With DFT-r2SCAN, we obtain for CrNi2Pt9 (P4/mmm) a Cr spin moment magnitude (with SOC) of 3.14 μB and a Ni spin moment magnitude (with SOC) of 1.02 μB.
With DFT-r2SCAN, we obtain for CaCe2RhPt2Pb3 (Amm2) a Ce spin moment magnitude (with SOC) of 0.87 μB.